{"compound": "C5H2N2O6U", "space_group": "C2/c", "method": "r2SCAN+rVV10", "1L electron affinity [eV]": 5.07, "monolayer thickness between outermost atomic centers [angstrom]": 3.52, "interlayer distance in the bulk crystal [angstrom]": 4.15, "nearest atom-pair distance across the interlayer gap [angstrom]": 2.72}